Calculated properties

Formula, Space group, Case, Functional, Remark, Result
V6SrO11, #9, -, r2SCAN+U, -, rms atomic displacement of strontium per Cartesian direction at 0 K 0.044 Å; rms atomic displacement of vanadium per Cartesian direction at 0 K 0.038 Å; rms atomic displacement of oxygen per Cartesian direction at 0 K 0.054 Å
ScLa2As2, #127, -, r2SCAN+rVV10, -, bare plasma frequency ωpl 2.53 eV; square root of the mean-square Fermi velocity 2.79 ×10⁵ m/s; λ × ρ0 23.9 ×10⁻¹⁶ Ω m²; lowest plasma frequency ωp 2.50 eV; highest plasma frequency ωp in any direction 2.60 eV; electrical resistivity times electron mean free path (ρ·λ) for transport along the best axis 22.5 ×10⁻¹⁶ Ω m²
cubic BaF2(111)/ML ZrS2 stack, -, -, r2SCAN+rVV10, this method missed its lab check, "film ε∞,zz (z along the surface normal) 2.30"
Sn2STe, P4/mmm, -, HSE, doubtful: it includes the strain energy of another functional's geometry, energy per atom referenced to the Amm2 structure 44.82 meV/atom
BiAlO3, #12, +1% biaxial strain in the (001) plane, LDA, -, elastic strain energy 1.218 meV/atom; average in-plane stress (tensile positive) 1.631 GPa
GaInCu2S4, #82, -, r²SCAN, signs depend on the cell's orientation, r41 (electronic contribution) 0.58 pm/V; r63 (electronic contribution) 0.57 pm/V; r51 (electronic contribution) 1.41 pm/V; r13 (electronic contribution) 1.39 pm/V
monoclinic Cu2SiS3, Cc, Si 2p3/2 core level, HSE, -, binding energy below the valence band edge 100.93 eV
SnAg3Te4, #121, -, r2SCAN+rVV10, -, intensity reflection coefficient at 450 nm 25 %; intensity reflection coefficient at 550 nm 20 %; intensity reflection coefficient at 633 nm 23 %; intensity reflection coefficient at 650 nm 25 %